Simulation summary

formula; space group; system; functional; remark; result
monoclinic Ta10C9; No. 12; -; r2SCAN; -; average volume per atom 11.6 Å³ per atom
tetragonal ordered LaP0.5As0.5; No. 123; -; MACE-MPA-0 (machine-learned potential); -; softest optical mode frequency at q = 0 (negative if unstable) 75.28 cm⁻¹
(001)-oriented triclinic BaBi6V4O20 surface; No. 2; -; r2SCAN; -; surface energy γ 0.44 J m⁻²
MgSb2Te4; R-3m; electrons; r²SCAN+SOC; The undoped crystal's own electrons and holes change the coefficient by 10 μV/K or more up to 10¹⁸ per cm³ at 600 K and up to 10¹⁹ at 900 K, and the second set's often at heavier doping and lower temperature too. Those values hang on the gap, and on giving electrons and holes the same relaxation time. r2SCAN usually makes a gap too narrow. HSE06 gives these bands a gap of 0.48 eV; "peak τ-scaled power factor σS²/τ at 300 K 24 ×10¹⁰ W/(m K² s); peak τ-scaled power factor σS²/τ at 600 K 62 ×10¹⁰ W/(m K² s)"
TiVF6; R-3; -; r²SCAN+U; -; "effective density of states in the valence band at 300 K 3e+21 per cm³; E(VB) − E(VB−1) in the spin channel of the valence-band maximum 0.00 eV"
triclinic AuAsSe4; No. 2; -; r²SCAN+rVV10; -; "modulus of elasticity in shear 8.5 GPa; Young's modulus 21.9 GPa; Poisson coefficient 0.28; crystallographic density Dx 5.60 g/cm3; B 12.5 GPa; elastic anisotropy (universal index) 6.7"
triclinic CsYGe2Cl8; No. 2; -; r²SCAN+rVV10; -; "avg. Bader charge (Cs) 0.89 e; avg. Bader charge (Y) 2.18 e; avg. Bader charge (Ge) 1.16 e; avg. Bader charge (Cl) -0.67 e"
(31-1)-oriented monoclinic La2Ti3O9 surface; No. 12; terminated by La2O3 over Ti3O6, from the bulk band edges; r2SCAN; -; surface electron affinity χ 2.31 eV
rhombohedral Au2Sb3; No. 166; -; r²SCAN+rVV10; -; computed bandgap energy 0.00 eV
orthorhombic Sc2FeGe2; No. 55; -; r2SCAN; -; "principal EFG component Vzz at the Ge site 8.58 ×10²¹ V/m²; (Vxx − Vyy)/Vzz at the Ge site 0.86; modulus of the germanium nuclear quadrupole coupling e²Qq/h 40.6 MHz; maximum germanium nuclear quadrupole resonance (NQR) frequency 6.35 MHz"
In2GeTe; I-42d; -; r²SCAN+rVV10 shifted to the HSE06 gap; -; "no(589 nm) 4.60; c-axis refractive index at 589 nm 4.76"
tetragonal Fe2Pt3Au; No. 123; -; r2SCAN; -; "unscreened Drude plasma energy 6.71 eV; lowest principal unscreened plasma frequency 5.80 eV; lowest plasmon frequency 22.33 eV; −Re(ε)/Im(ε) at a wavelength of 633 nm 0.25; percentage of solar radiation absorbed by an opaque slab 33 %; luminous transmittance of a 10 nm thick film 18 %"